Simulation summary

Crystal & Symmetry & System & Method & Result & lab value \\
\hline
PdCu4Ag & F-43m & - & DFT (r2SCAN) & formation energy relative to the convex hull 74 meV per atom; cohesive energy of the solid 3.75 eV atom⁻¹; N(E$_F$) 0.42 per eV per atom; unrenormalized Sommerfeld coefficient γ$_0$ 5.94 mJ/(mol K²); crystallographic density D$_x$ 9.91 g/cc & - \\
Na$_3$Sr(BO$_3$)$_2$ & P$\bar{3}$m1 & - & DFT (r2SCAN) & formation energy relative to the convex hull 112 meV per atom; cohesive energy of the solid 5.18 eV atom⁻¹; N(E$_F$) 0.34 per eV per atom; unrenormalized Sommerfeld coefficient γ$_0$ 9.6 mJ/(mol K²); crystallographic density D$_x$ 2.75 g/cc & - \\
Sc$_5$Ru$_4$Al & P4/mmm & - & DFT (r2SCAN) & formation energy relative to the convex hull 21 meV per atom; cohesive energy of the solid 5.49 eV atom⁻¹; N(E$_F$) 0.54 per eV per atom; unrenormalized Sommerfeld coefficient γ$_0$ 12.8 mJ/(mol K²); crystallographic density D$_x$ 6.43 g/cc & - \\
ZrTi$_3$Bi$_2$ & C2/m & - & DFT (r2SCAN) & formation energy relative to the convex hull 103 meV per atom; cohesive energy of the solid 4.26 eV atom⁻¹; N(E$_F$) 0.50 per eV per atom; unrenormalized Sommerfeld coefficient γ$_0$ 7.14 mJ/(mol K²); crystallographic density D$_x$ 7.65 g/cc; ΔH$_f$ (incl. SOC) -0.179 eV atom⁻¹ & - \\
TiIrCuIn & F$\bar{4}$3m & on the lattice of ZrIrCuIn & PBEsol+DMFT & Sommerfeld coefficient γ 9.368 mJ/(mol K²) & - \\
TlAgI$_3$ & P2$_1$/m & - & r²SCAN+rVV10 & formation energy relative to the convex hull 86 meV per atom; cohesive energy of the solid 2.30 eV atom⁻¹; N(E$_F$) 0.41 per eV per atom; unrenormalized Sommerfeld coefficient γ$_0$ 4.85 mJ/(mol K²); crystallographic density D$_x$ 6.47 g/cc; ΔH$_f$ (incl. SOC) -0.296 eV atom⁻¹ & - \\
ScMo$_6$S$_8$ & P1 & - & DFT (r2SCAN) & formation energy relative to the convex hull 0.0 meV per atom; cohesive energy of the solid 5.11 eV atom⁻¹; N(E$_F$) 0.51 per eV per atom; unrenormalized Sommerfeld coefficient γ$_0$ 18.1 mJ/(mol K²); crystallographic density D$_x$ 5.24 g/cc & - \\
1T-rhodium ditelluride (RhTe2) & P$\bar{3}$m1 & - & r²SCAN+rVV10 & formation energy relative to the convex hull 38 meV per atom; cohesive energy of the solid 4.05 eV atom⁻¹; N(E$_F$) 0.53 per eV per atom; unrenormalized Sommerfeld coefficient γ$_0$ 3.75 mJ/(mol K²); crystallographic density D$_x$ 8.26 g/cc; ΔH$_f$ (incl. SOC) -0.440 eV atom⁻¹ & density 8.26 g/cm³ (X-ray density) \\